First-principles data

formula	symmetry	system	theory	remark	result
β-ZnCePO	-	-	r2SCAN	-	G 56.0 GPa; elastic modulus (E) 141 GPa; Poisson's ratio (μ) 0.26; ρ_calc 5.84 g/cm^3; bulk modulus (K) 96.2 GPa; universal anisotropy index A^U 0.10
FeMnCsO6	P-31m	-	r2SCAN	not the ground state	a 4.891 Å; lattice parameter c 13.37 Å; ρ_calc 4.075 g/cm^3; average nearest-neighbor distance ⟨dNN⟩ 1.958 Å
Mg3Co9Si16O39(CN)F9	P1	-	r2SCAN+U+rVV10	the magnetic order is undecided	μ0M 0.34 T; energy of the lowest non-ferromagnetic order relative to the ferromagnetic state 0.0 meV per magnetic atom
Cu3Ni	I4/mmm	-	r2SCAN	-	ε2^inter(0.5 eV) 20; ε2^inter(0.75 eV) 34; ε2^inter(1 eV) 36; ε2^inter(1.25 eV) 27; ε2^inter(1.5 eV) 23; ε2^inter(2 eV) 19
BeGeN2	I-42d	holes in the valence band	HSE06 + SOC	-	(S²σ/τ)_max at room temperature 22 ×10¹⁰ W/(m K² s); (S²σ/τ)_max at T = 600 K 62 ×10¹⁰ W/(m K² s); (S²σ/τ)_max at T = 900 K 100 ×10¹⁰ W/(m K² s)
FeNb2Ta	I4/mmm	-	r2SCAN	-	Nb–Fe nearest-neighbor distance 2.72 Å; Ta–Fe nearest-neighbor distance 2.72 Å; distance between nearest niobium atoms 2.82 Å
Ce2Ni2Sn	Immm	-	r2SCAN	-	450 nm reflectance 53 %; 550 nm reflectance 53 %; 633 nm reflectance 55 %; 650 nm reflectance 55 %
Bi4AuPd	I4/mcm	-	r2SCAN+rVV10	-	ε2^inter(0.5 eV) 117; ε2^inter(0.75 eV) 87; ε2^inter(1 eV) 51; ε2^inter(1.25 eV) 45; ε2^inter(1.5 eV) 34; ε2^inter(2 eV) 30
Ga2RbCsAs2O7	Imm2	-	r2SCAN shifted to the HSE06 gap	-	refractive index na at 589 nm 1.75; index of refraction along b at a wavelength of 589 nm 1.71; refractive index nc at 589 nm 1.75
Pd5Au2Bi	I4/mmm	-	r2SCAN	-	bismuth electric field gradient (Vzz) -9.94 ×10²¹ V/m²; asymmetry parameter of the electric field gradient at Bi 0.00; size of the Bi NMR quadrupolar coupling CQ 101 MHz; highest NQR transition frequency for Bi 16.9 MHz
Ni4ScSi3	Cmcm	-	r2SCAN	-	net magnetic moment μ 0.00 μ_B/atom
ErVO4	I41/amd	holes	HSE06	-	thermopower at 600 K for a doping level of 1e+18 cm⁻³ 814 μV K⁻¹; thermopower at 600 K for a doping level of 1e+19 cm⁻³ 615 μV K⁻¹; thermopower at 600 K for a doping level of 1e+20 cm⁻³ 418 μV K⁻¹; thermopower at 600 K for a doping level of 1e+21 cm⁻³ 231 μV K⁻¹